Computed values

Task: estimate the rev-vdW-DF2 result for alpha-GeSe (space group Pnma).
Answer: volume of the conventional unit cell 189.0 Å³, number of formula units Z 4 and volume per atom 23.62 Å³

Q: What does r²SCAN+rVV10 give for tetragonal AgNi2W (space group P4/mmm, tetragonal)?
A: The conventional cell volume is 53.01 Å³ and the number of atoms in the cell is 4.

Q: What does hybrid DFT (HSE06) give for orthorhombic SnCdZn5O8 (space group Immm, orthorhombic)?
A: The volume of the conventional unit cell is 339.4 Å³ and the number of atoms in the cell is 30.

Q: What does DFT-PBEsol give for trigonal AlYN2 (space group P3m1, trigonal)?
A: The unit-cell volume (4 atoms) is 56.34 Å³ and the volume per atom is 14.09 Å³.

Task: estimate the DFT-PBE result for cubic Be4SeS3 (space group P-43m, cubic).
Answer: unit cell volume 121.4 Å³ and number of formula units Z 1

Q: What does DFT (r2SCAN) give for ZrCu2P2 (space group I4/mmm)?
A: The cell volume is 144.4 Å³ and the number of atoms in the cell is 10.

Task: estimate the r²SCAN+rVV10 result for GaHf4Se8 (space group R-3m).
Answer: cell volume V (hexagonal axes) 1003 Å³, number of formula units Z 3 and volume per atom 25.72 Å³

Task: estimate the rSCAN result for monoclinic RhIrP4 (space group Pc, monoclinic).
Answer: cell volume 182.9 Å³ and number of formula units Z 2

Task: estimate the AM05 result for zincblende lead telluride.
Answer: unit cell volume 380.4 Å³ and number of atoms in the cell 8

Q: What does PET-OMat-S (machine-learned potential) give for tetragonal UAsS (space group P4/nmm, tetragonal)?
A: The volume of the unit cell (Z = 2) is 119.8 Å³.

Q: What does DFT (r2SCAN) give for tetragonal Ru3Ta2Pu (space group P4/mmm, tetragonal)?
A: The cell volume is 103.7 Å³ and the number of atoms in the cell is 6.

Q: What does PET-OMAD-S (machine-learned potential) give for hcp Ru (space group P63/mmc)?
A: The unit cell volume (2 atoms) is 26.62 Å³.

Q: What does r²SCAN+rVV10 give for monoclinic CdAg2GeTe2Se2 (space group C2, monoclinic)?
A: The unit cell volume (Z = 2) is 457.6 Å³.

Task: estimate the r²SCANh result for tetragonal Nb5Ba3O14N (space group P4bm, tetragonal).
Answer: cell volume V 645.8 Å³ and number of atoms in the cell 46

Q: What does DFT-PBEsol give for Zn2SnGeO6 (space group R3)?
A: The unit cell volume (hexagonal axes) is 313.3 Å³, the number of atoms in the cell is 30 and the volume per atom is 10.44 Å³.

Task: estimate the DFT (r2SCAN) result for monoclinic Mg4Sr3ON4 (space group C2/m, monoclinic).
Answer: cell volume V (48 atoms) 717.6 Å³ and volume per atom 14.95 Å³

Q: What does DFT (r2SCAN) give for hexagonal RhSc6Te2 (space group P-62m, hexagonal)?
A: The cell volume is 198.5 Å³, the number of atoms in the cell is 9 and the volume per atom is 22.05 Å³.

Q: What does r²SCAN+rVV10 give for CHB (space group P4/nmm)?
A: The unit cell volume is 41.16 Å³ and the number of formula units Z is 2.

Q: What does rigid-ion Morse (force field) give for spinel cobalt orthosilicate?
A: The volume of the unit cell is 542.8 Å³ and the number of atoms in the cell is 56.

Task: estimate the rev-vdW-DF2 result for AlNbP2Cl2 (space group P2/m).
Answer: conventional cell volume 120.0 Å³ and number of formula units Z 1

Task: estimate the r²SCANh result for PdAu8Sc7S16 (space group C2/m).
Answer: unit cell volume 1436 Å³, number of atoms in the cell 64 and volume per atom 22.44 Å³

Task: estimate the PET-MAD-S 1.6 (machine-learned potential) result for monoclinic Cd4MgSeTe4 (space group Cm, monoclinic).
Answer: volume of the unit cell 671.0 Å³ and number of formula units Z 2

Q: What does DFT (r2SCAN) give for triclinic K6HgPtH2S4O12Cl4 (space group P1, triclinic)?
A: The unit cell volume is 573.9 Å³ and the number of formula units Z is 1.

Task: estimate the DFT (r2SCAN) result for rhombohedral SnIrHf6 (space group R-3, rhombohedral).
Answer: unit-cell volume (hexagonal axes) 500.9 Å³, number of atoms in the cell 24 and volume per atom 20.87 Å³